First-principles data

Formula; Symmetry; System; Theory; Result
Nb2C; Pnma; at 600 K; DFT (r2SCAN); "median speed (heat carriers along the worst direction) 2.1 km/s; median lifetime (heat carriers along the worst direction) 25 ps"
Br8In3MnTl3; R-3m; -; r2SCAN+U+rVV10; largest spin moment within a sphere 4.59 μB
L21 AlTiZr2; -; -; DFT (r2SCAN); "mean Bader charge (Zr) 0.60 e; mean Bader charge (Ti) 0.15 e; mean Bader charge (Al) -1.36 e"
RhPt2Sn; P4/mmm; +1.2% uniaxial strain along [110]; PET-OMat-S (machine-learned potential); lowest optical phonon at the zone centre (negative if imaginary) 87.55 cm⁻¹
B2MgO6Sr2; R-3m; free holes; r2SCAN+SOC; "Seebeck coefficient at 900 K (doping 1e+18 per cm³) 703 μV/K; Seebeck coefficient at 900 K (doping 1e+19 per cm³) 505 μV/K; Seebeck coefficient at 900 K (doping 1e+20 per cm³) 309 μV/K; Seebeck coefficient at 900 K (doping 1e+21 per cm³) 136 μV/K"
In2LaNi4Y; Pmm2; -; DFT (r2SCAN); "electrons per atom (filled shells, Ni 3d) 8.9; band centre from the Fermi level (filled shells, Ni 3d) -1.80 eV; electrons per atom (filled shells, In 5s) 1.2; band centre from the Fermi level (filled shells, In 5s) -6.01 eV; electrons per atom (filled shells, In 5p) 2.3; band centre from the Fermi level (filled shells, In 5p) -2.62 eV"
P4V6Zr; P-6m2; -; DFT (r2SCAN); "field gradient Vzz (Zr) -1.72 ×10²¹ V/m²; field gradient's asymmetry (Zr) 0.00; quadrupole coupling size (Zr) 7.31 MHz; highest NQR line (Zr) 2.19 MHz"
CrF6LiZn; P-31c; -; hybrid DFT (HSE06); calculated band gap 5.71 eV